[r²SCAN] Ag1 In2 Na2 (No. 166): mean energy for a set of vacant lattice sites = -0.14 eV
[r²SCAN] Al5 Ca1 Cu2 (No. 71): mean energy for a set of vacant lattice sites = 1.11 eV
[r²SCAN] Ge3 Mn1 Mo1 Nb1 Zr3 (No. 31): mean energy for a set of vacant lattice sites = 2.44 eV
[r²SCAN] Ga2 La2 Pd3 (No. 63): mean energy for a set of vacant lattice sites = 1.23 eV